Calculated properties

Formula & Case & Functional & Remark & Result \\
\hline
In occupying the Si site at the SiO₂/Si(110) boundary, abrupt model & at a coverage of 1.59 × 10¹⁴ atoms cm⁻² & r²SCAN & includes band bending; an idealized interface; this method failed its lab check & upward shift of the SiO₂ band edges relative to silicon caused by the dopant 0.16 eV \\
La substituting for Si at the SiO₂/4H-SiC(0001) interface & at a coverage of 1.74 × 10¹⁴ atoms cm⁻² & HSE06 & includes band bending; an idealized interface; this method failed its lab check & electron potential energy step due to the dopant, SiO₂ side minus SiC side -1.17 eV \\